Simulation summary

Y2CoIr3Si4 (P-4m2) by r2SCAN -> maximum ρλ over the transport axes 37.1 ×10⁻¹⁶ Ω m²
CuMnCrSe4 (No. 74) by r2SCAN -> maximum ρλ over the transport axes 51.6 ×10⁻¹⁶ Ω m², spin polarization of the current 84 %